Simulation summary

triclinic C32H28Cu2N4O12 in P-1 by r²SCAN+rVV10 shifted to the HSE06 gap -> refractive index at 589 nm approximately along c* 1.61, RI at 589 nm (vibration direction 29° from a) 1.78, index of refraction at 589 nm along a principal axis tilted 49° from b 1.81
tetragonal ZnIn2GeN4 in I-42m by r²SCAN shifted to the HSE06 gap -> ordinary refractive index at 589 nm 2.60, c-axis refractive index at 589 nm 2.68
orthorhombic Ag5Pd5Sn2 in Pmmm, periodic 1/1 multilayer by rMS-RPBEl (remark: doubtful) -> refractive index at 589 nm 1.889
Ga2TiO5 in C2/c by r²SCAN shifted to the HSE06 gap -> refractive index n for 589 nm light polarised at 16° to the c axis 2.10, RI at 589 nm (vibration direction 37° from a) 2.18, b-axis refractive index at 589 nm 2.23
monoclinic MnFe2Cl8 in C2/m by r²SCAN+U+rVV10 shifted to the HSE06 gap -> b-axis refractive index at 589 nm 1.86, refractive index n for 589 nm light polarised at 18° to the c axis 2.01, RI at 589 nm (vibration direction 22° from a) 2.06
trigonal AcZrRuO6 in P312 by r²SCAN shifted to the HSE06 gap -> ordinary refractive index at 589 nm 2.30, c-axis refractive index at 589 nm 2.24
monoclinic NaTlFe2Br8 in C2/m by r²SCAN+U+rVV10 shifted to the HSE06 gap -> RI at 589 nm (vibration direction 19° from a) 2.02, b-axis refractive index at 589 nm 2.06, refractive index n for 589 nm light polarised at 13° to the c axis 2.12
tetragonal In2WO6 in P42/mnm by r²SCAN shifted to the HSE06 gap -> ordinary refractive index at 589 nm 2.22, c-axis refractive index at 589 nm 2.33
monoclinic Li4Ge9O20 in C2 by r²SCAN shifted to the HSE06 gap -> RI at 589 nm (vibration direction 37° from a) 1.75, b-axis refractive index at 589 nm 1.76, refractive index n for 589 nm light polarised at 38° to the c axis 1.79
monoclinic Ga2AlAsSe3 in Cm by r²SCAN+rVV10 shifted to the HSE06 gap -> b-axis refractive index at 589 nm 2.86, RI at 589 nm (vibration direction 27° from a) 2.91, refractive index n for 589 nm light polarised at 36° to the c axis 2.94
trigonal FeTiSbO6 in P-31c by r²SCAN+U shifted to the HSE06 gap -> ordinary refractive index at 589 nm 2.36, c-axis refractive index at 589 nm 2.27
triclinic (C4H4N2)(C6H2O4Cl2) in P-1 by r²SCAN+rVV10 shifted to the HSE06 gap -> RI at 589 nm (vibration direction 26° from a) 1.63, index of refraction at 589 nm along a principal axis tilted 21° from b 1.83, refractive index n for 589 nm light polarised at 27° to the c axis 2.35
monoclinic Cs2PbPuSe4 in P2/m by r²SCAN+rVV10 shifted to the HSE06 gap -> RI at 589 nm (vibration direction 30° from a) 2.56, refractive index n for 589 nm light polarised at 47° to the c axis 2.58, b-axis refractive index at 589 nm 2.65
K3NdBi2Se6 in C2/m by r²SCAN+rVV10 shifted to the HSE06 gap -> index of refraction at 589 nm for light polarized perpendicular to the ab-plane 2.78, b-axis refractive index at 589 nm 3.17, refractive index n_a at 589 nm 3.17
monoclinic InGa2UCl8 in P2/m by r²SCAN+rVV10 shifted to the HSE06 gap -> RI at 589 nm (vibration direction 26° from a) 1.78, refractive index n for 589 nm light polarised at 31° to the c axis 1.98, b-axis refractive index at 589 nm 2.16
RaCa2Y6O12 in P-6 by r²SCAN shifted to the HSE06 gap -> ordinary refractive index at 589 nm 1.95, c-axis refractive index at 589 nm 1.98
orthorhombic CsTlAg2Br4 in I222 by r²SCAN shifted to the HSE06 gap + spin-orbit coupling -> refractive index n_a at 589 nm 2.11, b-axis refractive index at 589 nm 2.08, c-axis refractive index at 589 nm 2.01
triclinic C20H32Cl2MnN4O12 in P-1 by r²SCAN+rVV10 shifted to the HSE06 gap -> refractive index n_a at 589 nm 1.52, refractive index n for 589 nm light polarised at 30° to the c axis 1.74, index of refraction at 589 nm along a principal axis tilted 22° from b 2.24
Tl3BiPu2S6 in C2/m by r²SCAN+rVV10 shifted to the HSE06 gap -> RI at 589 nm (vibration direction 32° from a) 2.97, refractive index n for 589 nm light polarised at 14° to the c axis 3.04, b-axis refractive index at 589 nm 3.11
CsCaCuCl4 in P21/m by r²SCAN+rVV10 shifted to the HSE06 gap -> b-axis refractive index at 589 nm 1.74, refractive index n for 589 nm light polarised at 18° to the c axis 1.77, RI at 589 nm (vibration direction 36° from a) 1.78
tetragonal Ba3FeSbO7 in I4mm by r²SCAN+U shifted to the HSE06 gap -> ordinary refractive index at 589 nm 2.09, c-axis refractive index at 589 nm 2.08
orthorhombic InGa4Sb5 in Imm2 by GGA-PBEsol (remark: doubtful) -> refractive index at 589 nm 4.016, absorption index k at 589 nm 1.926
tetragonal NaAg2LuF8 in I422 by r²SCAN shifted to the HSE06 gap -> ordinary refractive index at 589 nm 1.67, c-axis refractive index at 589 nm 1.85
orthorhombic Rb2Ni2PdS4 in Fmmm by r²SCAN shifted to the HSE06 gap -> refractive index n_a at 589 nm 2.66, b-axis refractive index at 589 nm 2.82, c-axis refractive index at 589 nm 2.64